Computed values

According to DFT-HSE06, NiAs-type TeTi has a near-Fermi-level density of states (DOS, window half-width ≈ 0.2 eV) of 0.423 states/eV per atom and a mean Fermi speed of 2.741 10⁵ m/s. At the r²SCAN+rVV10 and r²SCAN level, Al<sub>2</sub>Cu<sub>2</sub>SeTe<sub>3</sub> [C2, No. 5] (remark: signs depend on the cell's orientation) shows a piezoelectric constant e<sub>14</sub> of -0.02 C/m², a piezoelectric constant e<sub>16</sub> of 0.01 C/m², a piezoelectric constant e<sub>21</sub> of 0.01 C/m², a piezoelectric constant e<sub>22</sub> of 0.01 C/m², a piezoelectric constant e<sub>23</sub> of -0.01 C/m² and a piezoelectric constant e<sub>25</sub> of -0.02 C/m². At the DFT-r2SCAN level, CrK<sub>4</sub>O<sub>5</sub> [I4, No. 79] shows an E<sub>f</sub> of -1.77 eV per atom. At the r²SCAN with HSE06 band edges level, F on O's site in Sc2W3O12 [Pbcn] (site 8d at 0.17 0.36 0.2) shows a FWHM at 300 K of the luminescence from hole capture by a centre of charge 0 of 0.84 eV. According to DFT-r2SCAN, Cr2Pd8Si [Immm] has a Cr 3d projected DOS at the Fermi level (states/eV per Cr atom) of 1.50, a Pd 4d projected DOS at the Fermi level (states/eV per Pd atom) of 0.40 and a Si 3p projected DOS at the Fermi level (states/eV per Si atom) of 0.20. According to QSGW, AgF<sub>2</sub>H [P6<sub>3</sub>/mmc, No. 194] has a computed bandgap of 6.76 eV. At the DFT-r2SCAN level, MgZrN2 [R-3m] (at 600 K) shows a third- to second-order force ratio F<sub>3</sub>/F<sub>2</sub> in percent at classical thermal displacements of 17, a four-phonon percentage of the total scattering rate of heat-carrying phonons of 12 and a percentage contribution of tunneling to thermal conductivity of 6. According to r²SCAN+D3(BJ), C<sub>10</sub>H<sub>12</sub>N<sub>2</sub> [Cc, No. 9] (at 1.5 gigapascals) has a maximum first-shell bond length around hydrogen of 1.096 angstrom and a (V − V<sub>0</sub>)/V<sub>0</sub> of -6.866 %. At the r²SCAN+rVV10 with HSE06 band edges level, tetragonal PaAs<sub>2</sub>(101)/monoclinic Lu<sub>2</sub>SiO<sub>5</sub>(11-1) (remark: this method failed a lab check: a barrier's change between two metals on one substrate) shows a barrier height Φ<sub>Bn</sub> of 2.83 eV and a barrier height Φ<sub>Bp</sub> of 3.69 eV. According to DFT-r2SCAN, Au<sub>4</sub>Ba<sub>8</sub>Ca [C2/m, No. 12] has a Drude plasma frequency of 1.64 eV, a √⟨v_F²⟩ of 2.41 ×10⁵ m/s, a ρλ of 47.9 ×10⁻¹⁶ Ω m², a lowest free-carrier plasma energy of 1.48 eV, a highest plasma frequency ω<sub>p</sub> in any direction of 1.86 eV and a resistivity scaling figure of merit ρλ for the best axis of 39.1 ×10⁻¹⁶ Ω m². At the DFT-r2SCAN level, Ga<sub>4</sub>MgSc<sub>5</sub> [P4/mmm, No. 123] shows an E<sub>f</sub> of -0.52 eV per atom. At the HISS level, F<sub>2</sub>Fe<sub>2</sub>OPb<sub>2</sub>S<sub>2</sub> [I4/mmm, No. 139] shows a volume of 16.7 Å3/atom.